First-principles data

formula	symmetry	functional	result
scandium tantalum carbide (ScTaC₂)	R-3m	PET-OMat-S (machine-learned potential)	volume of the unit cell (hexagonal axes, Z = 3) 141.4 Å³; volume per atom 11.78 Å³
uranium bismuth telluride (UBiTe)	P4/nmm	PET-OMat-S (machine-learned potential)	volume of the unit cell 179.9 Å³; number of atoms in the cell 6; volume per atom 29.99 Å³
Y₂GaAl₅ intermetallic	P4/mmm	DFT-PBEsol	volume of the unit cell 149.6 Å³; number of formula units Z 1; volume per atom 18.70 Å³
ordered Ta₀.₅Nb₁.₅O₅	Pm	DFT (LDA)	volume of the unit cell 233.3 Å³; number of atoms in the cell 14; volume per atom 16.67 Å³
Au3Cu	I4/mmm	r2SCAN+D4	volume of the unit cell 127.8 Å³; number of atoms in the cell 8
YCd₂ intermetallic	Cmmm	DFT-r2SCAN	volume of the unit cell 293.0 Å³; number of formula units Z 4
MnAlSb₂O₆	P1	r2SCAN+rVV10	volume of the unit cell 143.5 Å³; number of atoms in the cell 10
hafnium molybdenum nitride (HfMo₂N)	P4/nmm	DFT-r2SCAN	volume of the unit cell (Z = 2) 110.1 Å³; volume per atom 13.76 Å³
samarium scandium silicide (SmScSi)	I4/mmm	MACE-MPA-0 (machine-learned potential)	volume of the unit cell (Z = 4) 284.4 Å³; volume per atom 23.70 Å³
titanium tantalum carbide (TiTaC₂)	Fd-3m	DFT-PBEsol	volume of the unit cell 670.7 Å³; number of atoms in the cell 64
CdZnGe₂O₆	R3	DFT-PBEsol	volume of the unit cell (hexagonal axes) 319.4 Å³; number of formula units Z 3
ordered GeS₁.₇₅Se₀.₂₅	P3m1	PET-MAD-S 1.6+D3(BJ) (machine-learned potential)	volume of the unit cell (12 atoms) 240.1 Å³
Fe₅Co₂Ni₅ intermetallic	C2/m	MACE-MPA-0 (machine-learned potential)	volume of the unit cell 274.2 Å³; number of formula units Z 2
Pb3Zn2Se2Te3	Immm	DFT-r2SCAN	volume of the unit cell (Z = 2) 570.8 Å³; volume per atom 28.54 Å³
Y₆Ir₅ intermetallic	C2/m	r2SCAN+rVV10	volume of the unit cell (22 atoms) 493.2 Å³
tantalum nickel phosphide (TaNi₂P₂)	P-3m1	MACE-MPA-0 (machine-learned potential)	volume of the unit cell (Z = 1) 67.70 Å³
V2Cu3	I4/mmm	DFT-r2SCAN	volume of the unit cell 121.6 Å³; number of formula units Z 2; volume per atom 12.16 Å³
SnC	P63mc	PET-OMat-S (machine-learned potential)	volume of the unit cell (8 atoms) 131.2 Å³; volume per atom 16.40 Å³
In5P3As2	I-4m2	DFT-PBE	volume of the unit cell 553.7 Å³; number of formula units Z 2
gold aluminum sulfide (AuAlS₂)	P6₃/mmc	DFT-r2SCAN	volume of the unit cell 155.1 Å³; number of formula units Z 2
rock-salt YN	Fm-3m	LAK	volume of the unit cell (Z = 4) 120.3 Å³
CsLi2Sb	Pmmn	DFT-r2SCAN	volume of the unit cell 256.4 Å³; number of formula units Z 2; volume per atom 32.05 Å³
Ca3ZnO	I4/mcm	DFT-r2SCAN	volume of the unit cell 441.4 Å³; number of formula units Z 4; volume per atom 22.07 Å³
Na2AuBi	Cmcm	DFT-r2SCAN	volume of the unit cell (Z = 4) 427.4 Å³